Computed values

With r²SCAN, we obtain for tetragonal La5Au2Sb [I4/mcm] a mean Bader charge (La) of 1.16 e, a mean Bader charge (Au) of -1.95 e and a mean Bader charge (Sb) of -1.88 e.
With r2SCAN+rVV10, we obtain for tetragonal ordered SnTe0.8S0.2 [I4/mmm] an energy of formation of -0.3 eV per atom.
Calculations on hexagonal TcRu [P-6m2] with r²SCAN yield a density of 11.95 g/cm³, an energy above competing phases of 15 meV/atom, a cohesive energy of 6.34 eV/atom and a states at Fermi level of 0.83 per eV per atom.
Calculations on monoclinic SrMgB2O5 [P2_1/c] with r²SCAN yield an energy of formation of -3.0 eV per atom.